According to vdW-DF-C09, a neutral palladium antisite on the gold site (Pd_Au) (site 1 of 2) in Au4PdIr3La8 in No. 166 (32-atom cell) has an electronic DOS in a window of about ±0.4 eV centered on the Fermi energy of 0.557 states/eV per atom.

According to r²SCAN+rVV10, CdCs2I2Cl2 in No. 139 has a hole effective mass in the ab plane of 2.7 m0 and a hole effective mass along the c axis of 4.4 m0.

According to r²SCAN+rVV10, AgNaKP in No. 11 has an energy above the convex hull of 18 meV per atom, an atomisation energy per atom of 2.60 eV atom⁻¹ and a ρ_calc of 3.42 g/cc.

According to HSE06, Zr2Fe2Al in Immm (+3% uniaxial strain along [100]) has a calculated band gap Eg of 0.0 eV.

At the r2SCAN level, MgPt7Ge2Bi2 in No. 139 shows a product of resistivity and electron mean free path along the least favourable axis of 32.4 ×10⁻¹⁶ Ω m².

At the r2SCAN level, InIrMg3 in No. 11 shows a stiffness coefficient c11 of 84.1 GPa, a stiffness coefficient c12 of 64.9 GPa, a stiffness coefficient c13 of 57.8 GPa, a stiffness coefficient c22 of 154 GPa, a stiffness coefficient c23 of 53.1 GPa and a stiffness coefficient c33 of 111 GPa.

According to r²SCAN+U, Ti3V2WP6O24 in No. 146 has a stiffness coefficient c15 of -1.9 GPa.

According to r2SCAN, Al5La3O12 garnet has an ε∞ of 3.56, a lattice contribution to the static dielectric constant of 8.75, a n of 1.89, an optical birefringence of 0.000, a sub-gap reflectivity R of 0.094 and an electronic dipole polarizability of 26.2 Å³ per formula unit.

According to r2SCAN, Rh2SrGe in No. 63 has a nearest-neighbour bond length d(Rh–Ge) of 2.41 Å and a nearest-neighbour bond length d(Sr–Rh) of 3.18 Å.

At the vdW-DF3-opt2 level, Al3Cu2AuZrSc2 in No. 38 shows a calculated band gap Eg of 0.0 eV.

According to r2SCAN, GaTi3C in No. 47 has a Ti 3d PDOS at EF (states/eV/Ti atom) of 0.79, a Ga 4s PDOS at EF (states/eV/Ga atom) of 0.009, a Ga 4p PDOS at EF (states/eV/Ga atom) of 0.16 and a C 2p PDOS at EF (states/eV/C atom) of 0.050.

At the r²SCAN + SOC level, holes in TiSi2O6 in C2/c shows a S (900 K, doping 1e+18 cm⁻³) of 798 μV/K, a S (900 K, doping 1e+19 cm⁻³) of 600 μV/K, a S (900 K, doping 1e+20 cm⁻³) of 402 μV/K and a S (900 K, doping 1e+21 cm⁻³) of 208 μV/K.